## AgGaSe2 (silver gallium selenide) (space group P-4m2, No. 115), neutral point defect Ar_i, 32 atoms/cell
PBEsol results
calculated energy gap between occupied and unoccupied states: 0.045 eV

## P2PdSi3 (space group P1, No. 1)
LDA results
calculated energy gap between occupied and unoccupied states: 0.000 eV

## Sn2S3, neutral Sn-on-S antisite (3-fold site) in a sheet, 30-atom cell
TASK results
calculated energy gap between occupied and unoccupied states: 0.362 eV

## BeO6V2 (space group C2, No. 5), neutral point defect Be_i, 36 atoms/cell
r2SCAN+D3(BJ)-ATM results
calculated energy gap between occupied and unoccupied states: 0.621 eV

## AgH3NBr (space group P21/m), Hg substituting for Ag, 1 in 8
HSE06 results
calculated energy gap between occupied and unoccupied states: 1.029 eV
net magnetic moment of the simulation cell (spin only): 1 Bohr magnetons
largest atomic spin magnetic moment: 0.242 Bohr magnetons

## In3N2P (space group Cc), Ge substituting for P, 1 in 6
HSE06 results
calculated energy gap between occupied and unoccupied states: 0.000 eV

## double perovskite La2LiMoO6, neutral point defect V_Mo, 40 atoms/cell
HSE03 results
calculated energy gap between occupied and unoccupied states: 1.266 eV
net magnetic moment of the simulation cell (spin only): 2 Bohr magnetons
largest atomic spin magnetic moment: 0.774 Bohr magnetons

## S3SnSr (space group Cmcm, No. 63), point defect Sb_S (5-fold site), sublattice concentration 1/18
PBEsol+SOC results
remark: doubtful: the moment doesn't fit the electron count, so bands are partly filled on this k-mesh
calculated energy gap between occupied and unoccupied states: 0.000 eV

## Al3GaIn4Sb8 (space group R3m, No. 160)
PBEsol results
calculated energy gap between occupied and unoccupied states: 0.035 eV

## double perovskite La2NaO6Ru, point defect Mg_Na, sublattice concentration 1/4
HSE06 results
remark: not the ground state
calculated energy gap between occupied and unoccupied states: 1.422 eV
net magnetic moment of the simulation cell (spin only): 11 Bohr magnetons
largest atomic spin magnetic moment: 1.811 Bohr magnetons

## AsBa2GaSn (space group P-1, No. 2), neutral point defect V_Ba (10-fold site), 30 atoms/cell
BEEF-vdW results
remark: doubtful: a label or description may not fit the structure that was computed
calculated energy gap between occupied and unoccupied states: 0.000 eV

## filled beta-Mn-type Mo3NPt2
r²SCAN results
calculated energy gap between occupied and unoccupied states: 0.000 eV